Q: What does WC give for CaPdAg (space group No. 74)?
A: The volume of the conventional unit cell is 235.6 Å³ and the number of atoms in the cell is 12.

Task: estimate the r2SCAN meta-GGA result for Ca2CoO4 (space group Fddd).
Answer: volume of the conventional unit cell (Z = 8) 782.3 Å³

Q: What does PET-OMAD-S (machine-learned potential) give for LaPd2Pb (space group No. 123)?
A: The volume of the conventional unit cell (4 atoms) is 86.90 Å³ and the volume per atom is 21.73 Å³.

Q: What does WC give for InHBr2 (space group No. 140)?
A: The volume of the conventional unit cell (Z = 4) is 419.7 Å³.

Q: What does HSE12s give for Pd2AuSn2 (space group No. 12)?
A: The volume of the conventional unit cell is 196.3 Å³ and the number of formula units Z is 2.

Task: estimate the PBE+U result for La3Al5MnO14 (space group P321).
Answer: volume of the conventional unit cell (Z = 1) 289.1 Å³

Q: What does PET-OMAD-S+D3(BJ) (machine-learned potential) give for MgZn2S3 (space group No. 157)?
A: The volume of the conventional unit cell (Z = 2) is 236.7 Å³.

Q: What does DFT (PBE) give for LaPdIn (space group No. 189)?
A: The volume of the conventional unit cell (Z = 3) is 220.9 Å³.

Q: What does r2SCAN meta-GGA give for ScMnSi (space group No. 62)?
A: The volume of the conventional unit cell (Z = 4) is 198.4 Å³.

Task: estimate the r2SCAN meta-GGA result for CaCdBi2S4Br2 (space group C2/m).
Answer: volume of the conventional unit cell (Z = 2) 530.2 Å³

Task: estimate the r²SCAN+SOC result for Mg2Pb2Se3Te (space group No. 8).
Answer: volume of the conventional unit cell 431.9 Å³ and number of formula units Z 2

Q: What does r²SCAN+U+rVV10 give for Rb2MnFeCl6 (space group No. 71)?
A: The volume of the conventional unit cell is 495.0 Å³ and the number of formula units Z is 2.

Q: What does DFT-LDA give for GeSSe (space group P3m1)?
A: The volume of the conventional unit cell is 121.8 Å³ and the number of atoms in the cell is 6.

Q: What does DFT (PBEsol) give for AgHg2AlTe4 (space group No. 121)?
A: The volume of the conventional unit cell (Z = 2) is 514.8 Å³ and the volume per atom is 32.18 Å³.

Q: What does SevenNet-l3i5 (machine-learned potential) give for VWO5 (space group No. 31)?
A: The volume of the conventional unit cell (Z = 2) is 187.9 Å³ and the volume per atom is 13.42 Å³.

Q: What does r2SCAN meta-GGA give for AgCuGa2Se4 (space group No. 82)?
A: The volume of the conventional unit cell (16 atoms) is 373.0 Å³ and the volume per atom is 23.31 Å³.

Q: What does PET-OMat-S (machine-learned potential) give for Ga2SiSe (space group No. 122)?
A: The volume of the conventional unit cell (Z = 4) is 383.9 Å³.

Q: What does r²SCAN+U+rVV10 give for CoZrBr6 (space group C2/c)?
A: The volume of the conventional unit cell (32 atoms) is 928.6 Å³.

Q: What does r²SCAN+D3 give for Co2SiO4 (space group Pnma) (remark: D3 may have made this false)?
A: The volume of the conventional unit cell is 291.2 Å³, the number of atoms in the cell is 28 and the volume per atom is 10.40 Å³.

Q: What does r2SCAN meta-GGA give for LiFeRuI6 (space group No. 149)?
A: The volume of the conventional unit cell is 298.1 Å³ and the number of atoms in the cell is 9.

Q: What does r2SCAN meta-GGA give for La5Co21B3 (space group No. 8)?
A: The volume of the conventional unit cell (Z = 2) is 794.6 Å³ and the volume per atom is 13.70 Å³.

Task: estimate the DFT (PBE) result for L12 Ni3Fe (space group Pm-3m).
Answer: volume of the conventional unit cell 44.41 Å³, number of atoms in the cell 4 and volume per atom 11.10 Å³

Task: estimate the DFT-LDA result for wolframite-type MgMoO4.
Answer: volume of the conventional unit cell (Z = 2) 126.2 Å³ and volume per atom 10.52 Å³

Q: What does revPBE+D3 give for TbFeO3 (space group No. 62)?
A: The volume of the conventional unit cell is 227.2 Å³ and the number of formula units Z is 4.